Calculated properties

HSE06 gives Pb3WN4 in R3m a unit cell volume (hexagonal axes) of 515.0 Å³ and a number of formula units Z of 3.
r²SCAN gives rhombohedral Sc4In4Te7Se in R3m a unit cell volume (hexagonal axes) of 1467 Å³ and a number of formula units Z of 3.